Within r²SCAN, intermetallic TiNb₂ (I4/mmm) is found to have an average DOS within approximately ±0.4 eV of the Fermi level of 1.527 states/eV per atom.

Sc substituting for Zr in ZrRhGa (P-62m) (5.56% Sc) was studied in HSEsol (remark: doubtful: the cells may differ in a second way, such as a distortion that only some of them made, so their differences needn't come from the stated change), where its average DOS within approximately ±0.4 eV of the Fermi level equals 0.408 states/eV per atom.

Substitutional scandium on the platinum site (site 1 of 2) in D024 TiPt₃ (1 in 24) was studied in r²SCAN, where its average DOS within approximately ±0.4 eV of the Fermi level equals 0.541 states/eV per atom.

intermetallic Zr₁₄VNi₁₂Al₃ (P4/m) was studied in HISS, where its average DOS within approximately ±0.4 eV of the Fermi level equals 0.480 states/eV per atom, its spin polarization near the Fermi level equals 2.64 % and its maximum spin magnetic moment on a single atom equals 2.870 μB.

Within revTPSS, Al2Sn2Se3S (Fmm2) is found to have an average DOS within approximately ±0.4 eV of the Fermi level of 0.281 states/eV per atom.

Within EV93, the zirconium titanium oxide Zr₄Ti₂O₃ (C2/m) is found to have an average DOS within approximately ±0.4 eV of the Fermi level of 0.387 states/eV per atom.

ordered W₂.₅Mo₂.₅Ge₃ (P1) was studied in r²SCAN, where its average DOS within approximately ±0.4 eV of the Fermi level equals 0.600 states/eV per atom.

Within WC, intermetallic Fe₃Ir₄Cu (P4/mmm) (remark: not the ground state) is found to have an average DOS within approximately ±0.4 eV of the Fermi level of 1.122 states/eV per atom, a spin polarization near the Fermi level of -9.24 % and a maximum spin magnetic moment on a single atom of 2.416 μB.

SrIrFeGe2 (I-4m2) was studied in LDA, where its average DOS within approximately ±0.4 eV of the Fermi level equals 0.776 states/eV per atom, its spin polarization near the Fermi level equals -43.47 % and its maximum spin magnetic moment on a single atom equals 0.995 μB.

the iron cobalt palladium boride FeCo₂PdB₄ (P-1) was studied in HSE06, where its average DOS within approximately ±0.4 eV of the Fermi level equals 0.156 states/eV per atom.

Within EV93, ordered Mo₀.₅W₀.₅V₄ (P4/m) (1 + 1 superlattice) is found to have an average DOS within approximately ±0.4 eV of the Fermi level of 1.356 states/eV per atom.

Within r²SCAN+rVV10, substitutional ruthenium on the iron site in CuAl2-type FeGe₂ (1 in 8) is found to have an average DOS within approximately ±0.4 eV of the Fermi level of 0.409 states/eV per atom, a spin polarization near the Fermi level of -9.76 %, a net spin magnetisation per cell of 11.94 μB and a maximum spin magnetic moment on a single atom of 2.076 μB.

Substitutional platinum on the titanium site in CdI2-type TiTe₂ (1 in 9) was studied in rev-vdW-DF2, where its average DOS within approximately ±0.4 eV of the Fermi level equals 0.547 states/eV per atom.

Substitutional zirconium on the tungsten site (site 3 of 3) in intermetallic Ta₆W₅Al (C2/m) (1 in 10) was studied in HISS, where its average DOS within approximately ±0.4 eV of the Fermi level equals 0.575 states/eV per atom.

Within HSE06, a neutral molybdenum-on-tantalum antisite in intermetallic TaW₅Mo₂ (I4/mmm) (32-atom cell) is found to have an average DOS within approximately ±0.4 eV of the Fermi level of 0.334 states/eV per atom.

A neutral strontium vacancy (site 1 of 2) in strontium zirconium iron oxide Sr₃ZrFe₂O₉ (P-3m1) (45-atom cell) was studied in r²SCAN, where its average DOS within approximately ±0.4 eV of the Fermi level equals 0.155 states/eV per atom, its net spin magnetisation per cell equals 22 μB and its maximum spin magnetic moment on a single atom equals 3.118 μB.

Within r²SCAN, substitutional phosphorus on the carbon site (site 1 of 5) in WSi₄C₅ (R3m) (20% P) (remark: doubtful: the average over energy may be far from the value at the Fermi level itself, and can even change the other way) is found to have an average DOS within approximately ±0.4 eV of the Fermi level of 0.174 states/eV per atom.

Within r²SCAN+D3(BJ), the tantalum selenide TaSe₂ (R-3m) is found to have an average DOS within approximately ±0.4 eV of the Fermi level of 0.469 states/eV per atom.

intermetallic Ni₃Sn₇ (Im-3m) was studied in r²SCAN (remark: doubtful), where its average DOS within approximately ±0.4 eV of the Fermi level equals 0.483 states/eV per atom.

the calcium copper oxide Ca₂CuO₃ (Immm) was studied in WC, where its average DOS within approximately ±0.4 eV of the Fermi level equals 0.136 states/eV per atom.

intermetallic Sc₄Pd₂AgIn (R-3m) was studied in PBEsol, where its average DOS within approximately ±0.4 eV of the Fermi level equals 0.816 states/eV per atom.

A neutral palladium vacancy in intermetallic Pd₄Ni₅ (I4/mmm) (27-atom cell) was studied in PBEsol, where its average DOS within approximately ±0.4 eV of the Fermi level equals 1.477 states/eV per atom, its spin polarization near the Fermi level equals -60.54 %, its net spin magnetisation per cell equals 15.08 μB and its maximum spin magnetic moment on a single atom equals 0.852 μB.

Substitutional lithium on the gallium site in intermetallic Ca₂Pt₂Ga (P-1) (1 in 6) was studied in r²SCAN, where its average DOS within approximately ±0.4 eV of the Fermi level equals 0.354 states/eV per atom.

Within PBEsol, intermetallic TiIr (P4/mmm) is found to have an average DOS within approximately ±0.4 eV of the Fermi level of 0.922 states/eV per atom.

Within r²SCAN, intermetallic Hf₂Sc₄CuAu (Pmmm) (1 + 1 superlattice) is found to have an average DOS within approximately ±0.4 eV of the Fermi level of 1.073 states/eV per atom.

Within r²SCAN, the platinum palladium nickel silicide PtPd₂Ni₅Si₄ (Pm) is found to have an average DOS within approximately ±0.4 eV of the Fermi level of 0.251 states/eV per atom.

Within PBEsol, ordered Hf₀.₅Zr₀.₅N (C2/m) (-1% biaxial strain in the (001) plane) is found to have an average DOS within approximately ±0.4 eV of the Fermi level of 0.307 states/eV per atom, an E_strained − E_unstrained of 3.839 meV per atom and an average in-plane stress (tensile positive) of -5.221 GPa.

the niobium ruthenium oxide NbRuO₄ (Pmn2₁) (2 + 2 superlattice) was studied in r²SCAN, where its average DOS within approximately ±0.4 eV of the Fermi level equals 0.377 states/eV per atom.

intermetallic ZrTiAg (P4/nmm) was studied in PBEsol, where its average DOS within approximately ±0.4 eV of the Fermi level equals 0.916 states/eV per atom, its G_H equals 43.40 GPa, its Young's modulus (Voigt–Reuss–Hill average) equals 116.1 GPa, its single-crystal elastic constant C11 equals 148.4 GPa, its single-crystal elastic constant C12 equals 110.0 GPa and its single-crystal elastic constant C13 equals 91.50 GPa.

Within TPSS, Cd substituting for Mn in MnAl6 (Cmcm) (1 in 6) is found to have an average DOS within approximately ±0.4 eV of the Fermi level of 0.352 states/eV per atom.

Substitutional antimony on the iridium site in intermetallic IrAl₃ (P6₃/mmc) (12.5% Sb) was studied in HSE06, where its average DOS within approximately ±0.4 eV of the Fermi level equals 0.176 states/eV per atom.

Lu2HfN3 (P-3m1) was studied in optB88-vdW, where its average DOS within approximately ±0.4 eV of the Fermi level equals 0.174 states/eV per atom.